Crystal & Space group & Method & Result \\
\hline
monoclinic HfWMo2Te8 & C2, No. 5 & r2SCAN+rVV10 & unit cell volume (Z = 2) 642.0 Å³ \\
monoclinic NbMo2Pt2Si6 & Cm, No. 8 & HSE12s & conventional cell volume (22 atoms) 313.0 Å³ \\
K2BaSiTe4 & I-42m & r2SCAN+rVV10 & cell volume V (16 atoms) 573.1 Å³ \\
orthorhombic ZnAlSbTe & Pmm2, No. 25 & r2SCAN+rVV10 & conventional cell volume (Z = 1) 115.0 Å³ \\
monoclinic Ni2PdBr6 & P2/m, No. 10 & r2SCAN+rVV10 & cell volume 446.2 Å³; number of atoms in the cell 18 \\
orthorhombic VZnHgGa & Amm2, No. 38 & DFT (PBEsol) & unit-cell volume (16 atoms) 246.2 Å³ \\
Ba4Fe6O12Se & I-43m & r2SCAN+U+rVV10 & volume of the conventional unit cell (Z = 2) 954.5 Å³ \\
trigonal BaCaMgP2 & P3m1, No. 156 & DFT (r2SCAN) & cell volume 140.7 Å³; number of atoms in the cell 5 \\
GaInAlN3 & P3m1 & DFT (PBE) & unit cell volume (Z = 1) 62.23 Å³ \\
rhombohedral NaBiTe2 & R-3m, No. 166 & TPSS & conventional cell volume (hexagonal axes, 12 atoms) 399.0 Å³; volume per atom 33.25 Å³ \\
rhombohedral LaYbO2 & R-3m, No. 166 & DFT (PBE) & unit cell volume (hexagonal axes) 185.5 Å³; number of atoms in the cell 12 \\
trigonal HgSbAs & P3m1, No. 156 & r2SCAN+D4 & unit cell volume 78.19 Å³; number of formula units Z 1 \\
tetragonal CaPdN & P42/mmc, No. 131 & hybrid DFT (HSE06) & cell volume (6 atoms) 99.91 Å³ \\
4H-Ag & - & r2SCAN+rVV10 & volume of the conventional unit cell 67.80 Å³; number of atoms in the cell 4 \\
rhombohedral InF3 & R-3c, No. 167 & DFT (r2SCAN) & unit cell volume (hexagonal axes) 350.5 Å³; number of formula units Z 6 \\
monoclinic Sr3PtCd5 & C2, No. 5 & DFT (r2SCAN) & volume of the conventional unit cell 987.8 Å³; number of atoms in the cell 36 \\